Computed values

| compound | space group | system | method | remark | result |
|---|---|---|---|---|---|
| Ba2Zn15Al2 | R-3m | - | r2SCAN meta-GGA | - | calculated energy gap 0.0 eV |
| Fe6Ni5Zn | Cmmm | - | r2SCAN meta-GGA | - | magnetization 1.73 T; Fermi-level spin polarization -58 % |
| CaAg2Zn2 | I4/mmm | - | r2SCAN meta-GGA | - | CIE L* 93; CIELAB a* (+ red, − green) 0.00; CIE 1976 b* coordinate 2; chroma C* 2 |
| BaAgScSe3 | P2_1/m | barium-site vacancy, under the most favorable growth conditions for the defect | r²SCAN+rVV10 with HSE06 band edges | - | formation energy (charge 0, Fermi level at VBM) 1.62 eV; formation energy (charge -1, Fermi level at VBM) 1.65 eV; formation energy (charge -2, Fermi level at VBM) 1.76 eV |
| LiSi2As3 | Cc | - | r²SCAN shifted to the HSE06 gap | - | long-wavelength limit of the optical refractive index n_∞ 3.17; electronic dielectric constant 10.1; index of refraction at 589 nm 3.71; zero-frequency electronic birefringence Δn(0) 0.114; birefringence at a wavelength of 589 nm 0.209; direct-transition absorption onset at α = 1 × 10⁴ cm⁻¹ 1.60 eV |
| PbDy2Te4 | P2/m | - | HSE06 hybrid DFT | - | V/N 36 Å³/atom |
| Cs2B12H12(331) slab | Fm-3 | H-terminated, with a half layer of H, BH (out of B2H), H (out of BH), B (out of BH), B (out of B2H), B, CsH, a half layer of H, B, B, H and B beneath | r2SCAN meta-GGA | - | surface energy σ 0.1 J/m² |
| Cd2SnS3 | Immm | - | HSE06 hybrid DFT | - | E_form -0.5 eV/atom |
| rock-salt CaSe | Fm-3m | manganese replacing calcium | r²SCAN+rVV10 with HSE06 band edges | - | no-phonon line energy for electron trapping by the defect in charge state +1 2.75 eV; relaxation energy for electron capture in charge state +1 0.59 eV; mean phonon energy ħω for electron capture at q = +1 20 meV; free-to-bound emission peak (radiative electron capture, initial q = +1) 2.16 eV |
| SrTb2O4 | Pnma | - | r2SCAN meta-GGA | - | average vibrational frequency of the strontium atoms 138 cm⁻¹; average vibrational frequency of the terbium atoms 144 cm⁻¹; average vibrational frequency of the oxygen atoms 372 cm⁻¹ |
| YRuIrB2 | I-4m2 | - | r2SCAN meta-GGA | - | number of 4d electrons per yttrium atom in filled states 1.8; yttrium 4d band centre (filled states only, Fermi level at zero) -2.93 eV; number of 4d electrons per ruthenium atom in filled states 7.3; ruthenium 4d band centre (filled states only, Fermi level at zero) -3.03 eV; number of 5d electrons per iridium atom in filled states 7.8; iridium 5d band centre (filled states only, Fermi level at zero) -3.89 eV |
| Fm-3m TiC(100) on I41/amd HfSiO4(110) | - | - | r²SCAN+rVV10 | this method failed a lab check: work of separation | separation work 0.908 J/m² |
| TaAs2 | C2/m | - | r2SCAN meta-GGA | may be too low, without LO-TO splitting | maximum phonon frequency 277 cm⁻¹ |
| Ba(OH)Cl·2H2O | P4/nmm | - | r²SCAN+rVV10 | - | elastic shear modulus 15.7 GPa; elastic modulus 40.5 GPa; Poisson ratio 0.29; ρ 3.30 g/cm³; B 30.3 GPa; universal anisotropic index 0.97 |
| YCo2As2 | I4/mmm | - | r2SCAN meta-GGA | - | unscreened plasma energy of the conduction electrons 4.18 eV; smallest principal value of unscreened ħω_p 3.73 eV; first (lowest) plasmon energy 18.65 eV; solar absorptance at zero transmittance 49 %; daylight transmittance of a 10 nm film 31 %; width of the hyperbolic region 0.00 eV |
| Hg4ZnSe2Te3 | Cm | neutral mercury-site vacancy (site 2 of 4), 30-atom host supercell, chemical potentials taken from the elemental phases | DFT-LDA | doubtful: it includes the strain energy of another functional's geometry | E_form 1.4 eV |
| HgInIBr4 | C2/m | - | r²SCAN+rVV10 | - | mean atoms-in-molecules (AIM) charge on Hg 0.60 e; mean atoms-in-molecules (AIM) charge on In 1.45 e; mean atoms-in-molecules (AIM) charge on I -0.14 e; mean atoms-in-molecules (AIM) charge on Br -0.48 e |
| Sc5Ir4Pd | P4/mmm | - | r2SCAN meta-GGA | - | stiffness matrix element C11 279 GPa; stiffness matrix element C12 89.1 GPa; stiffness matrix element C13 125 GPa; stiffness matrix element C33 232 GPa; stiffness matrix element C44 75.8 GPa; stiffness matrix element C66 69.7 GPa |
| CeIrAl4Si2 | P4/mmm | - | r2SCAN meta-GGA | - | stiffness matrix element C11 201 GPa; stiffness matrix element C12 63.1 GPa; stiffness matrix element C13 64.2 GPa; stiffness matrix element C33 187 GPa; stiffness matrix element C44 75.3 GPa; stiffness matrix element C66 38.5 GPa |
| Nb3Ag | Cmmm | - | r2SCAN meta-GGA | - | E_form 0.1 eV/atom |
| Ti4O5 | I4/m | - | DFT-LDA | - | electronic density of states near the Fermi level (within about 0.2 eV) 0.434 states/eV per atom |
| C10H24BrN2NaO5 | C2 | - | r²SCAN+rVV10 shifted to the HSE06 gap | - | refractive index n for 589 nm light polarised at 13° to the c axis 1.61; refractive index n at 28° from [100] (λ = 589 nm) 1.63; b-axis refractive index at 589 nm 1.64 |
| Ca4ZnCoSi4O14 | P-4 | - | r²SCAN+U | - | V_zz(Ca) -2.85 ×10²¹ V/m²; quadrupole asymmetry parameter for calcium 0.46; modulus of the calcium nuclear quadrupole coupling e²Qq/h 2.81 MHz; highest pure quadrupole resonance frequency of calcium 0.590 MHz; V_zz(Zn) 1.14 ×10²¹ V/m²; quadrupole asymmetry parameter for zinc 0.00 |
| amorphous Co74B21Cr5 | - | - | r2SCAN meta-GGA | a learned potential made the glass; this method failed its lab check | lattice thermal conductivity at 300 K 0.93 W/m·K |
| Mn3SnO8 | P6_3mc | 600 K | r²SCAN+U | - | κ_L,a 13 W/m·K; b-direction phonon thermal conductivity k_ph 13 W/m·K; c-axis lattice thermal conductivity 9.6 W/m·K |
| β-Al0.25Ga1.75O3/β-Ga2O3 on β-Al0.75Ga1.25O3(−201) | - | - | a dielectric-dependent hybrid + SOC | - | conduction band step from the first layer to the second layer -0.176 eV; calculated band gap E_g of the first layer 5.419 eV; calculated band gap E_g of the second layer 5.210 eV |
| Sn2Ge3SeTe4 | R3m | biaxially strained by -0.8% in the (11-20) plane | revPBE0+SOC | - | calculated energy gap 0.8 eV |
| Y8C3Se4S | R-3m | - | r2SCAN meta-GGA | - | elastic shear modulus 69.4 GPa; elastic modulus 169 GPa; Poisson ratio 0.22; ρ 5.47 g/cm³; B 98.9 GPa; universal anisotropic index 0.24 |
| Eu3GaO6 | Cmc2_1 | 600 K | r2SCAN meta-GGA | - | median mean free path of heat-carrying phonons 32 nm; median v_g of heat-carrying phonons 2.7 km s⁻¹; κ-weighted median phonon relaxation time 8.9 ps |
| YGaSc4Al4N10 | C2 | - | r2SCAN meta-GGA | - | E_form -1.6 eV/atom |
| La2Pt6As | C2/m | - | r2SCAN meta-GGA | - | small-sphere absorption in water over the 400–700 nm range 16 μm²/μm³; small-sphere absorption in water over the 700–1350 nm range 4.8 μm²/μm³ |
| cubic ScN | - | biaxially strained by -3% in the (110) plane | DFT (PBEsol) | - | lowest q = 0 optical phonon frequency ν_opt (minus sign if imaginary) 298.1 cm⁻¹ |